crystal	symmetry	functional	result
K3Ca2WO6	C2/m	r2SCAN+U	magnetization M 0.00 μB per atom
Ti5WRh4	P4/mmm	r²SCAN	titanium 3d density of states at the Fermi energy per eV per titanium atom 0.85; tungsten 5d density of states at the Fermi energy per eV per tungsten atom 0.59; rhodium 4d density of states at the Fermi energy per eV per rhodium atom 0.58